trigonal MoVP$_2$ [#156] / DFT (LDA) / unit cell volume (Z = 2) 106.9 Å³
triclinic IrPdLa$_2$O$_6$ [#2] / DFT-r2SCAN / volume of the conventional unit cell (Z = 2) 270.6 Å³
Rb2ZrCl6 [I4/m] / r2SCAN50 / cell volume V 525.2 Å³ / number of formula units Z 2
triclinic H$_2$AlI$_5$ [#1] / r2SCAN+D4 / unit cell volume (8 atoms) 284.5 Å³
Pd5AgAs [P4/mmm] / DFT-r2SCAN / unit cell volume 111.5 Å³ / number of formula units Z 1
Zr4ZnGa3 [Imm2] / DFT-r2SCAN / conventional cell volume (Z = 2) 306.9 Å³ / volume per atom 19.18 Å³
orthorhombic Sn$_2$ScKO$_6$ [#38] / PET-OMat-S (machine-learned potential) / volume of the conventional unit cell 276.7 Å³ / number of atoms in the cell 20
tetragonal ordered Cd$_{0.4}$Zn$_{0.6}$Te [#119] / MACE-MPA-0 (machine-learned potential) / unit-cell volume (20 atoms) 649.5 Å³ / volume per atom 32.48 Å³
rock-salt SnSb / PET-OMat-S (machine-learned potential) / cell volume 236.0 Å³ / number of formula units Z 4 / volume per atom 29.50 Å³
Mn2PdBi2 [I4/mmm] / r2SCAN+rVV10 / cell volume V 215.5 Å³ / number of formula units Z 2 / volume per atom 21.55 Å³
orthorhombic FeLi$_5$O$_4$ [#61] / r2SCAN+U / unit-cell volume 763.2 Å³ / number of atoms in the cell 80
zinc-blende InP / DFT-PBEsol / conventional cell volume 202.2 Å³ / number of atoms in the cell 8